First-principles data

Task: estimate the rev-vdW-DF2 result for orthorhombic Ti-Nb-Al compound Ti2NbAl9 (Fmmm).
Answer: unit cell volume 765.6 Å³, number of formula units Z 4 and volume per atom 15.95 Å³

Q: What does HSEsol give for orthorhombic Cs2AgTaS4 (cesium silver tantalum sulfide) (Fddd)?
A: The unit cell volume (Z = 8) is 2050 Å³.

Task: estimate the r2SCAN meta-GGA result for orthorhombic Ge2AsP (Amm2).
Answer: unit cell volume 459.4 Å³ and number of formula units Z 6

Task: estimate the MACE-MPA-0+D3(BJ) (machine-learned potential) result for triclinic Mg3ZnBi2Sb2N8 (P1) (remark: doubtful: it relaxed to a cell whose proportions differ from the given one's by over 8%).
Answer: unit cell volume 238.7 Å³ and number of formula units Z 1

Q: What does r²SCAN+D3(BJ) give for monoclinic Ti3Br5Cl (Cm)?
A: The unit cell volume (18 atoms) is 396.7 Å³.

Q: What does B3LYP give for rhombohedral Pt7RhO15Cl (R3)?
A: The unit cell volume (hexagonal axes) is 758.9 Å³ and the number of atoms in the cell is 72.

Q: What does r²SCAN+D3(BJ) give for rhombohedral NbSe2H (R3m)?
A: The unit cell volume (hexagonal axes) is 201.4 Å³, the number of atoms in the cell is 12 and the volume per atom is 16.79 Å³.

Task: estimate the MS-B86bl result for cubic RhSi2 (rhodium silicide) (Fm-3m).
Answer: unit cell volume (12 atoms) 180.4 Å³

Q: What does DFT (PBE) give for rhombohedral AuAlAsBr (R3m)?
A: The unit cell volume (hexagonal axes, Z = 3) is 322.5 Å³.

Task: estimate the r²SCAN+rVV10 result for rhombohedral Rb-Ba-Ag compound Rb2Ba3Ag18 (R-3m).
Answer: unit cell volume (hexagonal axes, Z = 3) 1681 Å³

Q: What does r²SCAN+D4 give for trigonal La-Pt-Au-Bi compound La2PtAuBi2 (P-3m1)?
A: The unit cell volume is 327.1 Å³, the number of atoms in the cell is 12 and the volume per atom is 27.26 Å³.

Q: What does r2SCAN meta-GGA give for MoCu3S4 (P-43m)?
A: The unit cell volume (Z = 1) is 162.0 Å³.

Q: What does EAM (force field) give for Ag7Au (C2/m)?
A: The unit cell volume is 271.8 Å³ and the number of formula units Z is 2.

Task: estimate the r2SCAN meta-GGA result for hexagonal Hf-Pt-Sn compound Hf6PtSn2 (P-62m).
Answer: unit cell volume (Z = 1) 191.4 Å³ and volume per atom 21.27 Å³

Task: estimate the DFT (PBEsol) result for tetragonal Ta2SiP3 (P-4m2).
Answer: unit cell volume (6 atoms) 88.12 Å³ and volume per atom 14.69 Å³

Q: What does HSE06 hybrid DFT give for rhombohedral Cd3IrO6 (cadmium iridium oxide) (R-3)?
A: The unit cell volume (hexagonal axes) is 802.8 Å³ and the number of atoms in the cell is 60.